Calculated properties

formula & space group & theory & result \\
\hline
BaReO4 & I41/a & r2SCAN meta-GGA & quadrupole coupling size (Re) 294 MHz; highest NQR line (Re) 88.1 MHz; field gradient Vzz (O) 4.76 ×10²¹ V/m²; field gradient's asymmetry (O) 0.86; quadrupole coupling size (O) 2.95 MHz; highest NQR line (O) 0.798 MHz \\
monoclinic TiTa$_2$Te$_4$ & #12 & r2SCAN meta-GGA & quadrupole coupling size (Ta) 368 MHz; highest NQR line (Ta) 70.5 MHz \\
orthorhombic FrAgThTe$_3$ & #63 & r2SCAN+rVV10 & quadrupole coupling size (Th) 616 MHz; highest NQR line (Th) 184 MHz \\
hexagonal ZrCuAu & #187 & r2SCAN meta-GGA & quadrupole coupling size (Cu) 34.8 MHz; highest NQR line (Cu) 17.4 MHz \\
GeV2I6 & C2/m & r2SCAN+U+rVV10 & quadrupole coupling size (V) 0.386 MHz; highest NQR line (V) 0.083 MHz \\
monoclinic Cs$_2$RbBiCl$_6$ & #14 & r2SCAN+rVV10 & quadrupole coupling size (Rb) 4.63 MHz; highest NQR line (Rb) 2.40 MHz; field gradient Vzz (Bi) 1.88 ×10²¹ V/m²; field gradient's asymmetry (Bi) 0.83; quadrupole coupling size (Bi) 19.2 MHz; highest NQR line (Bi) 3.01 MHz \\
orthorhombic Mg$_2$InN & #63 & r2SCAN meta-GGA & quadrupole coupling size (N) 0.968 MHz; highest NQR line (N) 0.789 MHz \\
monoclinic CoSbF$_5$ & #15 & r2SCAN+U & quadrupole coupling size (Sb) 412 MHz; highest NQR line (Sb) 120 MHz \\